First-principles data

At the GGA-PBEsol level, Co$_2$Pt$_8$ZnCd (I4/mmm, #139) (at 15 GPa) shows a N(E) within ~0.4 eV of E$_F$ of 0.795 states/eV per atom, a degree of spin polarisation around E$_F$ of -22.22 % and a maximum site-projected spin moment of 1.918 μ_B.

At the r2SCAN+SOC level, the $\mathrm{La_{Ti}}$ defect (7-fold site) in Ti$_5$Se$_4$ (I4/m, #87) (10% La) shows a N(E) within ~0.4 eV of E$_F$ of 0.707 states/eV per atom.

According to r²SCAN, Ti$_6$PdAu (Pm-3, #200) has a N(E) within ~0.4 eV of E$_F$ of 1.141 states/eV per atom.

At the r²SCAN level, the neutral $\mathrm{Vac_{N}}$ defect (site 1 of 3) in Sc$_6$N$_5$ (C2/m, #12) (33-atom cell) shows a N(E) within ~0.4 eV of E$_F$ of 0.263 states/eV per atom.